K2SnCl2I4 [C2/m] by PBE0 (remark: without LO-TO splitting) → maximum zone-center phonon frequency (no LO-TO splitting) 274 cm-1
hexagonal C40 TiSi2, +1% uniaxial strain along [1-100] by PET-OMat-S (machine-learned potential) → strain energy per atom 1.051 meV atom⁻¹, tension-positive uniaxial stress 2.385 GPa
Ti4RuPd [P4/mmm], -3% biaxial strain in the (001) plane by HISS (remark: doubtful: the average over energy may be far from the value at the Fermi level itself, and can even change the other way) → near-Fermi-level density of states (DOS, window half-width ≈ 0.2 eV) 0.598 states/eV per atom
Ba2InO [Cmcm, No. 63] by r2SCAN+rVV10 → R at λ = 450 nm 43 %, R at λ = 550 nm 49 %, R at λ = 633 nm 50 %, R at λ = 650 nm 49 %
SnWF5 [C2/c] by r2SCAN+U → valence-band separation Ev1 − Ev2 within the VBM spin channel 0.00 eV
PdPt3 [I4/mmm] by DFT (PBEsol) → lowest zone-centre optic mode frequency (negative when imaginary) 113.7 cm-1, phonon-limited in-plane resistivity ρab at 300 K 10.10 micro-ohm cm, ρc (phonon-limited, 300 K) 13.38 micro-ohm cm, λ 0.447, electron mean free path (EMFP) at 300 K 5.373 nm
cubic MgSe(100)/cubic SrO(100) heterojunction by r2SCAN+rVV10 with HSE06 band edges → valence band offset ΔEv (positive if lower in SrO) 0.465 eV, conduction band offset ΔEc (positive if lower in SrO) -1.77 eV
Pd5InSe [P4/mmm, No. 123] by DFT (PBEsol) → near-Fermi-level density of states (DOS, window half-width ≈ 0.4 eV) 0.431 states/eV per atom
Ga12PoS11 [P3m1] by HSE06+D3 → calculated band-gap energy 0.0 eV
K2Si4O9 [P-1] by r2SCAN meta-GGA → elastic stiffness constant C24 -5.7 GPa, elastic stiffness constant C25 -2.4 GPa, elastic stiffness constant C26 -3.1 GPa, elastic stiffness constant C34 -6.9 GPa, elastic stiffness constant C35 0.2 GPa, elastic stiffness constant C36 -3.1 GPa
Ti2RuAl3(10-10) surface [P63/mmc, No. 194], 13.2 Å film by HISS+SOC → WF 3.8 eV
CsRbH2Te2 [Pm], 1 + 1 superlattice by HSE06 hybrid DFT → orientationally averaged effective hole mass (harmonic average) 0.817 m_e